- LiCoCrF6 in No. 65: r2SCAN+U cell volume (36 atoms) 393.8 Å³
- NiTiF6 in No. 163: r2SCAN+U cell volume V (16 atoms) 191.4 Å³
- BeZn3S3Se in R3m: SOGGA unit cell volume (hexagonal axes) 442.0 Å³, number of atoms in the cell 24
- Mn2NbN3 in Cmc21: r2SCAN conventional cell volume 309.4 Å³, number of atoms in the cell 24
- Sc2AlN in No. 15: r2SCAN volume of the unit cell 774.2 Å³, number of atoms in the cell 48, volume per atom 16.13 Å³
- Ti3Mo2Pd in No. 123: r2SCAN unit cell volume (Z = 1) 94.08 Å³
- Ag2ZnSiS2Te2 in No. 5: HSE06 unit-cell volume 402.9 Å³, number of atoms in the cell 16
- FeAs2O6 in P-31m: r2SCAN+U cell volume 91.62 Å³, number of formula units Z 1
- Sc2RuAu in No. 225: r2SCAN volume of the conventional unit cell 283.0 Å³, number of formula units Z 4
- Sr8Ga2Al in No. 12: r2SCAN cell volume V 855.1 Å³, number of atoms in the cell 22
- Zr2TaAu in Pmmm: r2SCAN unit cell volume (Z = 1) 80.24 Å³
- Ti4Ag in No. 139: MACE-MPA-0 (machine-learned potential) unit-cell volume 173.5 Å³, number of atoms in the cell 10
- AgIn2Au in No. 65: PBE cell volume 179.1 Å³, number of formula units Z 2
- Cr2InAs3 in No. 143: r2SCAN+rVV10 unit cell volume 762.1 Å³, number of formula units Z 6, volume per atom 21.17 Å³
- Pr3Al4AmO12 in No. 5: r2SCAN cell volume V (Z = 2) 428.4 Å³
- K3P in P63/mmc: vdW-DF-cx unit cell volume 277.4 Å³, number of atoms in the cell 8